Crystal	Space group	Case	Theory	Remark	Result
MgNiGe	No. 139	-	r2SCAN meta-GGA	-	magnetisation 0.049 T; spin polarisation at Fermi level -43 %
Na2SrMgBi2	No. 26	-	r²SCAN+rVV10	-	rms displacement along one axis at 298 K (Na) 0.173 Å; rms displacement along one axis at 298 K (Sr) 0.118 Å; rms displacement along one axis at 298 K (Mg) 0.127 Å; rms displacement along one axis at 298 K (Bi) 0.116 Å
Ru(0001) on Ni2Si(101) (Co2Si structure)	-	-	r²SCAN+rVV10	-	work of separation 4.76 J/m²; work of adhesion (at most twice the metal's surface energy) 4.76 J/m²; contact angle 62 degrees; spacing 1.78 Å
PdCu2	No. 12	-	r2SCAN meta-GGA	-	lowest optical phonon at the zone centre (negative if imaginary) 106.3 cm⁻¹
Na3Ce3PaS8	No. 166	-	r²SCAN+rVV10	-	net moment 0.27 μB/atom
Al3CrS6	No. 146	-	r²SCAN shifted to the HSE06 gap	-	refractive index at 589 nm (across c) 2.79; refractive index at 589 nm (along c) 2.69
Hf4ZrTiSn2	No. 139	-	DFT-LDA	doubtful: it includes the strain energy of another functional's geometry	energy of formation -0.27 eV/atom
L12 CrNi3	-	-2% axial strain in the [001] direction	r2SCAN meta-GGA	-	net moment 0.55 μB/atom